Simulation summary

When orthorhombic MnFeAl2 [Cmmm] is calculated with r2SCAN, the elastic constant (C44) is 113 GPa, the elastic constant (C55) is 41.6 GPa and the elastic constant (C66) is 113 GPa.

We ran HSE06 on Ba2IrF8 [C2/m] and found that its sizes of the largest moments within atomic spheres (Ir) is 0.53 μB.